Computed values

- CaAgP in Pnma, at 300 K: r2SCAN cubic anharmonicity of the forces at classical thermal amplitudes as a percentage of the harmonic term 20, four-phonon percentage of the total scattering rate of heat-carrying phonons 18, percentage contribution of tunneling to thermal conductivity 10
- TaB in Cmcm: r2SCAN highest phonon energy ħω_max 84 meV
- Ba2ScPaS6 in P21/c: r2SCAN+rVV10 effective mass of electrons 20.00 m₀
- Sn5PbSe8 in C2/m: LDA electronic DOS in a window of about ±0.4 eV centered on the Fermi energy 0.477 states/eV per atom